DFT results

## Ag<sub>2</sub>AuMg<sub>2</sub>Sc<sub>2</sub>Zn(001) slab in P-4m2, no. 115, ScMg termination above AgAu
r2SCAN results
E<sub>vac</sub> − E<sub>F</sub>: 3.28 eV

## GaSb/Al<sub>0.4375</sub>Ga<sub>0.5625</sub>As<sub>0.0625</sub>Sb<sub>0.9375</sub> heterostructure (substrate: GaSb(001))
HSE06 with spin–orbit coupling results
band offset CBM(second layer) − CBM(first layer): 0.295 eV
band offset VBM(first layer) − VBM(second layer): 0.225 eV
calculated band gap of the first layer: 0.589 eV
calculated band gap of the second layer: 1.109 eV

## ordered Ga<sub>0.5</sub>Al<sub>0.5</sub>Se<sub>0.5</sub>S<sub>0.5</sub> in P3m1, no. 156
r²SCAN and r²SCAN+rVV10 results
largest linear electro-optic coefficient: 1.57 pm/V
maximum electro-optic figure of merit n³r: 21.1 pm/V
highest n³r normalized by the relative permittivity in the field direction: 3.14 pm/V

## GeO<sub>5</sub>SnSr in C2/c, no. 15, neutral Sn vacancy (V<sub>Sn</sub>), 32-atom cell, from the pure elements
PBEsol results
ΔE<sub>f</sub>: 11.74 eV

## C<sub>2</sub>H<sub>4</sub>N<sub>8</sub>O<sub>2</sub>Rb<sub>2</sub> in P2<sub>1</sub>/c, no. 14
r²SCAN+rVV10 results
second-order elastic constant C<sub>11</sub>: 28.2 GPa
second-order elastic constant C<sub>12</sub>: 29.5 GPa
second-order elastic constant C<sub>13</sub>: 18.2 GPa
second-order elastic constant C<sub>22</sub>: 52.2 GPa
second-order elastic constant C<sub>23</sub>: 20.7 GPa
second-order elastic constant C<sub>33</sub>: 51.6 GPa

## ordered VW<sub>0.5</sub>Mo<sub>0.5</sub> in F-43m, no. 216
r2SCAN results
small-sphere absorption in water over the 400–700 nm range: 11 μm²/μm³
small-sphere absorption in water over the 700–1350 nm range: 4.4 μm²/μm³

## AlFe<sub>2</sub> in C2/m, no. 12
r²SCAN with spin–orbit coupling results
spin magnetization: 1.57 T

## In<sub>2</sub>Pt<sub>2</sub>Sc in Pmmn, no. 59
r2SCAN results
second-order elastic constant C<sub>44</sub>: 40.6 GPa
second-order elastic constant C<sub>55</sub>: 44.4 GPa
second-order elastic constant C<sub>66</sub>: 28.1 GPa

## AuRh<sub>5</sub>Sc<sub>6</sub> in Cmmm, no. 65
r2SCAN results
modulus of rigidity: 39.8 GPa
E: 109 GPa
Poisson's ratio: 0.37
mass per unit volume: 7.98 g/cm3
inverse volume compressibility: 143 GPa
universal anisotropy index A^U: 0.81

## alpha-zinc orthophosphate(001) slab, ZnO termination above O
r2SCAN results
surface formation energy: 0.46 J/m^2

## Sb<sub>3</sub>SnSrY in P-3m1, no. 164
r2SCAN results
mean atomic volume: 32.4 A^3/atom

## non-crystalline Al<sub>0.54</sub>La<sub>0.46</sub>O<sub>1.206</sub>N<sub>0.196</sub>
r²SCAN+rVV10 results
remark: a learned potential made the glass; this method failed its lab check; its conductivities tend to be low
Allen–Feldman thermal conductivity κ<sub>AF</sub> at T = 600 K: 0.908 W m⁻¹ K⁻¹

## PaRb<sub>2</sub>Sc<sub>2</sub>Te<sub>6</sub> in C2/m, no. 12
r²SCAN+rVV10 results
n(Rb 4p) per atom summed over filled states: 6.0
occupied Rb 4p band center relative to the valence band maximum: -12.11 eV
n(Sc 3d) per atom summed over filled states: 1.6
n(Pa 6d) per atom summed over filled states: 2.5
n(Pa 5f) per atom summed over filled states: 1.8
occupied Pa 5f band center relative to the valence band maximum: -0.73 eV

## KPO<sub>3</sub> (potassium metaphosphate) in Pnma, no. 62
r2SCAN results
remark: has imaginary modes; without LO-TO splitting
maximum zone-center phonon frequency (no LO-TO splitting): 1267 cm-1

## F<sub>8</sub>Zn<sub>2</sub>Zr in C2/m, no. 12, at 300 K
r2SCAN results
wavenumber below which modes carry 50% of the heat in a polycrystal with 100 nm grains: 60 cm-1
wavenumber below which modes carry 90% of the heat in a polycrystal with 100 nm grains: 233 cm-1

## BaAlSi in P-6m2
r2SCAN results
plasma energy: 3.38 eV
root-mean-square Fermi velocity: 5.16 ×10⁵ m/s
ρλ: 22.6 ×10⁻¹⁶ Ω m²
minimum plasma frequency: 2.28 eV
largest principal value of ω<sub>p</sub>: 3.81 eV
best-axis ρλ: 18.0 ×10⁻¹⁶ Ω m²

## ordered MgHf<sub>0.5</sub>Ti<sub>1.5</sub>O<sub>5</sub> in Cm, no. 8
HISS results
calculated largest energy gap near the Fermi level: 5.508 eV
calculated E<sub>LUMO</sub> − E<sub>HOMO</sub>: 5.508 eV

## InSiTe in R-3m, no. 166, Br dopant on a Te site (Br<sub>Te</sub>)
DD-RSH-CAM results
(1+/0) level relative to the valence band maximum: 0.90 eV
(1+/0) level's depth below the conduction band minimum: 0.02 eV

## CaPdSn<sub>2</sub> in P2<sub>1</sub>/m, no. 11
r2SCAN results
main component V<sub>zz</sub> of the EFG tensor at Ca: 1.57 ×10²¹ V/m²
quadrupole asymmetry parameter for calcium: 0.17
magnitude of e²qQ/h at the Ca site: 1.55 MHz
highest Ca NQR frequency: 0.331 MHz
main component V<sub>zz</sub> of the EFG tensor at Pd: -4.52 ×10²¹ V/m²
quadrupole asymmetry parameter for palladium: 0.03

## KLaTe<sub>2</sub> in R-3m, no. 166, Mg dopant on a La site (Mg<sub>La</sub>), in the growth that favours it most
r²SCAN+rVV10 with HSE06 band edges results
midgap formation energy: 0.53 eV

## Ag2AuGa in Pnma
r2SCAN results
real permittivity ε′ at 633 nm: -14
imaginary dielectric function ε<sub>2</sub>(633 nm): 14

## Cd<sub>2</sub>MgS<sub>3</sub> in Imm2, no. 44
r2SCAN results
powder SHG coefficient: 7.63 pm/V
maximum second-order NLO coefficient d for co-polarized fundamental and SH waves: 10.5 pm/V
Miller δ: 0.140 pm/V

## Ti2Rh2Sn in P4/mbm
r2SCAN results
second-order elastic constant C<sub>11</sub>: 244 GPa
second-order elastic constant C<sub>12</sub>: 158 GPa
second-order elastic constant C<sub>13</sub>: 107 GPa
second-order elastic constant C<sub>33</sub>: 310 GPa
second-order elastic constant C<sub>44</sub>: 61.0 GPa
second-order elastic constant C<sub>66</sub>: 54.0 GPa

## ordered Hf<sub>0.2</sub>Zr<sub>0.8</sub>N in I4/mmm, no. 139, +1.5% biaxial strain in the (110) plane
r2SCAN results
out-of-plane strain ε<sub>⊥</sub> for the (110) orientation: -0.612 %